First-principles data

| Crystal | Space group | Theory | Remark | Result |
|---|---|---|---|---|
| L12 NiPt3 | Pm-3m | DFT (LDA) | - | volume of the conventional unit cell 54.67 Å³; number of formula units Z 1; volume per atom 13.67 Å³ |
| Al26As26MgTe | F-43m | r2SCANh | - | volume of the conventional unit cell 4994 Å³; number of atoms in the cell 216; volume per atom 23.12 Å³ |
| Pb3SiO8 | P3221 | DFT (r2SCAN) | - | volume of the conventional unit cell (36 atoms) 450.7 Å³; volume per atom 12.52 Å³ |
| La3RhAl3Ge2 (lanthanum rhodium aluminum germanide) | P-62m | DFT (r2SCAN) | - | volume of the conventional unit cell 203.0 Å³; number of formula units Z 1 |
| Pb8S3Se4Te | P4/mmm | SCAN | - | volume of the conventional unit cell 460.0 Å³; number of formula units Z 1 |
| half-Heusler PtSbSc | - | PET-OMat-S (machine-learned potential) | - | volume of the conventional unit cell (Z = 4) 260.9 Å³ |
| F4H3K | R-3c | DFT-PBE | - | volume of the conventional unit cell (hexagonal axes) 622.2 Å³; number of atoms in the cell 48 |
| AgH2NaO2 | Pma2 | DFT-PBEsol | - | volume of the conventional unit cell 122.0 Å³; number of atoms in the cell 12 |
| Ta8In intermetallic | I4/mmm | HISS | - | volume of the conventional unit cell (18 atoms) 332.2 Å³; volume per atom 18.46 Å³ |
| Sr3CdTiN4 | P4/nmm | DFT (r2SCAN) | - | volume of the conventional unit cell (Z = 2) 319.7 Å³; volume per atom 17.76 Å³ |
| Si5Ge3 | P1 | HISS+SOC | - | volume of the conventional unit cell (8 atoms) 151.4 Å³ |
| HNb2Te6W | Cm | DFT (r2SCAN) | - | volume of the conventional unit cell 509.2 Å³; number of atoms in the cell 20; volume per atom 25.46 Å³ |
| alpha-Cl6W | - | vdW-DF-cx | - | volume of the conventional unit cell (hexagonal axes) 548.1 Å³; number of atoms in the cell 21 |
| Mo2Pt3Ag3 intermetallic | Amm2 | r2SCAN+SOC | - | volume of the conventional unit cell 255.8 Å³; number of formula units Z 2 |
| FLa2O4Tl | C2/m | DFT (r2SCAN) | - | volume of the conventional unit cell (16 atoms) 236.9 Å³ |
| NiCu intermetallic | R-3m | DFT (r2SCAN) | - | volume of the conventional unit cell (hexagonal axes) 131.3 Å³; number of formula units Z 6 |
| Br2Cl4Cs2Ir | I4/mmm | DFT-PBEsol | - | volume of the conventional unit cell (Z = 2) 541.1 Å³ |
| CoGe4Hf2TiV4 | Amm2 | PET-OMat-S (machine-learned potential) | - | volume of the conventional unit cell 376.2 Å³; number of atoms in the cell 24; volume per atom 15.67 Å³ |
| ZrPtCoAl intermetallic | F-43m | DFT-PBEsol | not the ground state | volume of the conventional unit cell (Z = 4) 243.4 Å³ |
| Sr4MgAg | P21/m | DFT (r2SCAN) | - | volume of the conventional unit cell 496.0 Å³; number of atoms in the cell 12 |
| CaOsBr6 | C2/m | r2SCAN+rVV10 | - | volume of the conventional unit cell 550.7 Å³; number of formula units Z 2 |
| MgGa2Te4 (magnesium gallium telluride) | I-42m | r2SCAN+rVV10 | - | volume of the conventional unit cell (Z = 2) 443.1 Å³ |
| SrSnSe2 | R-3m | DFT-PBEsol | - | volume of the conventional unit cell (hexagonal axes) 341.4 Å³; number of formula units Z 3 |
| YAl4N5 (yttrium aluminum nitride) | Immm | DFT-PBEsol | - | volume of the conventional unit cell 193.4 Å³; number of atoms in the cell 20 |